DFT results

CoNi4AsTe2 (R-3m); r2SCAN; energy lowering from the most stable collinear to a spiral spin structure: 0.0 meV per magnetic atom; spin rotation per unit length along the spiral propagation direction: 0 ° per nm; deviation from collinearity of the nearest mutually rotated spins in the spin spiral: 0.00 °